Calculated properties

At the optB86b-vdW level, MnPtPdNi [Pmmm] shows a unit-cell volume (4 atoms) of 54.20 Å³.
At the r2SCAN meta-GGA level, HoCuAsH [P4/nmm] shows a unit-cell volume (8 atoms) of 115.1 Å³.
According to r2SCAN+D4, (CH5N)(C2N2S4) [P1] has a unit-cell volume of 228.5 Å³ and a number of formula units Z of 1.
According to r2SCAN meta-GGA, MgSc2Pt2 [Immm] has a unit-cell volume (10 atoms) of 188.2 Å³.